L-SbOF was studied in r2SCAN+rVV10, where its mean Bader basin volume (Sb) equals 19.0 Å³, its mean Bader basin volume (O) equals 14.1 Å³ and its mean Bader basin volume (F) equals 15.3 Å³.